According to r2SCAN+rVV10, rhombohedral NdRbSe₂ in R3̄m, rhombohedral has a mh (∥ ab) of 0.54 mₑ and a hole effective mass along c of 3.0 mₑ.

According to r2SCAN+rVV10, trigonal BiNaKCs in P3̄m1, trigonal has a mh (∥ ab) of 1.8 mₑ and a hole effective mass along c of 4.9 mₑ.

At the r2SCAN+rVV10 level, HoN(100) deposited on MnF₂(110) shows a work of separation W_sep of 0.70 J/m2, a d_min (film–substrate) of 2.34 Å and an interface dipole potential of -0.05 eV.

According to r2SCAN+rVV10 and r2SCAN, orthorhombic SnBaOTe in Pnma, orthorhombic has a Fröhlich polaron constant α of conduction electrons of 1.17, an Eb (electron polaron) of 25 meV, an electron-polaron mass m_pol of 0.32 mₑ, a hole polaron coupling constant (Froehlich alpha) of 1.91, a binding energy E_pol of a hole polaron of 42 meV and a polaron effective mass mp* (holes) of 0.83 mₑ.

According to DFT (r2SCAN), tetragonal RhNb₂Zr₂ in I4/mmm, tetragonal has a product of resistivity and electron mean free path along the least favourable axis of 21.7 ×10⁻¹⁶ Ω m².

According to DFT (r2SCAN), AgNiIn2 in P3m1 (at 4 GPa) has a volume change of -4.867 %.

At the DFT (r2SCAN) level, YPS4 in I41/acd shows a root-mean-square displacement of Y along one axis at 0 K of 0.043 Å, a root-mean-square displacement of P along one axis at 0 K of 0.047 Å and a root-mean-square displacement of S along one axis at 0 K of 0.056 Å.

At the hybrid DFT (HSE06) level, cubic Sn₂Ac₂O₇ in Fd3̄m, cubic shows a calculated band gap of 3.91 eV.

At the HSEsol level, a neutral F vacancy in tetragonal MnBaPF in P4/nmm, tetragonal (32-atom simulation cell) shows a net spin magnetization integrated over the cell of 31.5 μ_B and a largest local magnetic moment (spin contribution) of 3.564 μ_B.

At the r2SCAN with the coupling to phonons level, hexagonal Hg₂Th in P6₃/mmc, hexagonal shows a γ (r2SCAN) of 2.97 mJ/(mol K²).

At the DFT (r2SCAN) level, tetragonal TaHfSi in I4/mmm, tetragonal shows a bulk modulus K of 173 GPa.

At the DFT (r2SCAN) level, rhombohedral Cu₆PdSr₂Si in R3̄m, rhombohedral shows a N_4d(EF) of Sr in states/(eV·Sr atom) of 0.41, a N_4d(EF) of Pd in states/(eV·Pd atom) of 0.23, a N_3d(EF) of Cu in states/(eV·Cu atom) of 0.093 and a N_3p(EF) of Si in states/(eV·Si atom) of 0.39.

At the hybrid DFT (HSE06) level, K4Ac3PaS8 in R-3m shows a calculated band gap of 0.00 eV.

According to r2SCAN+rVV10, melt-quenched amorphous Si–B–Zn–O (22.9 at.% Si, 9.1 at.% B, 4.4 at.% Zn and 63.7 at.% O) (remark: a learned potential made the glass; the cells have voids; this method failed its lab check; its conductivities tend to be low) has an Allen-Feldman thermal conductivity at 300 K of 0.750 W/mK and a thermal diffusivity at 300 K of 0.437 mm²/s.

According to DFT (r2SCAN), the 99Ru Mössbauer parameters of inverse Heusler RuFe₂Si has an isomeric shift of ruthenium referred to Ru metal of -0.27 mm/s and a nuclear quadrupole coupling constant of ruthenium of 0.00 mm/s.

At the DFT (r2SCAN) level, trigonal IrTiBaO₆ in P312, trigonal shows a bulk modulus K of 98 GPa.